Simulation summary

At the r2SCAN level, InRh<sub>3</sub>Sc<sub>2</sub> (No. 123) shows a volume of 16 Å³/atom. At the LDA level, CdS<sub>3</sub>Zn<sub>2</sub> (No. 156) (biaxial ε<sub>∥</sub> = +0.8%, (11-20) plane) shows a volume of 20 Å³/atom. According to r2SCAN, CoCuGeIr (No. 216) has a volume of 13 Å³/atom. According to r2SCAN, O<sub>5</sub>RuY<sub>2</sub> (No. 194) has a volume of 13 Å³/atom. According to r2SCAN, Ir4InSn6 (I-42m) has a volume of 21 Å³/atom. At the r²SCAN+rVV10 level, CsTlHI3 (Cmcm) shows a volume of 43 Å³/atom. According to r²SCAN+rVV10, Cl<sub>6</sub>In<sub>2</sub>RbY (No. 146) has a volume of 32 Å³/atom. At the PET-OMat-S (machine-learned potential) level, AlCTa<sub>2</sub> (No. 194) (P = 15 GPa) shows a volume of 14 Å³/atom.